Simulation summary

Q: What does r²SCAN+rVV10 give for C₃H₁₀Cl₅Hg₂N [#2]?
A: The mean Bader charge on nitrogen atoms is -1.08 e, the mean Bader charge on hydrogen atoms is 0.12 e, the mean Bader charge on mercury atoms is 0.89 e, the mean Bader charge on carbon atoms is 0.24 e and the mean Bader charge on chlorine atoms is -0.53 e.

Task: estimate the r2SCAN meta-GGA result for La₄Mg₃Ga [#123].
Answer: mean Bader charge on lanthanum atoms 0.80 e, mean Bader charge on magnesium atoms -0.57 e and mean Bader charge on gallium atoms -1.50 e

Q: What does r2SCAN meta-GGA give for La₅In₂ [#72]?
A: The mean Bader charge on lanthanum atoms is 0.73 e and the mean Bader charge on indium atoms is -1.82 e.

Task: estimate the r2SCAN meta-GGA result for Ba₂YbAg₅S₆ [#12].
Answer: mean Bader charge on silver atoms 0.35 e, mean Bader charge on barium atoms 1.49 e, mean Bader charge on ytterbium atoms 1.82 e and mean Bader charge on sulfur atoms -1.09 e

Task: estimate the r2SCAN meta-GGA result for BaSr₂ZrO₅ [#71].
Answer: mean Bader charge on barium atoms 1.56 e, mean Bader charge on strontium atoms 1.56 e, mean Bader charge on zirconium atoms 2.60 e and mean Bader charge on oxygen atoms -1.46 e

Task: estimate the r²SCAN+U result for Cu₂InIrO₆ [#15].
Answer: mean Bader charge on copper atoms 1.08 e, mean Bader charge on indium atoms 1.94 e, mean Bader charge on iridium atoms 2.11 e and mean Bader charge on oxygen atoms -1.04 e

Task: estimate the r2SCAN meta-GGA result for La₃Ag₄In₄ [#71].
Answer: mean Bader charge on lanthanum atoms 1.42 e, mean Bader charge on silver atoms -0.89 e and mean Bader charge on indium atoms -0.17 e

Task: estimate the r²SCAN+rVV10 result for PbTe [#63].
Answer: mean Bader charge on lead atoms 0.73 e and mean Bader charge on tellurium atoms -0.73 e